DFT results

| compound | symmetry | theory | imaginary part of the interband dielectric function at 0.5 eV | imaginary part of the interband dielectric function at 0.75 eV | imaginary part of the interband dielectric function at 1 eV | imaginary part of the interband dielectric function at 1.25 eV | imaginary part of the interband dielectric function at 1.5 eV | imaginary part of the interband dielectric function at 2 eV |
|---|---|---|---|---|---|---|---|---|
| Ba-Sc-Mg-Pt compound BaScMgPt2 | I-4m2 | DFT-r2SCAN | 37 | 39 | 37 | 23 | 20 | 12 |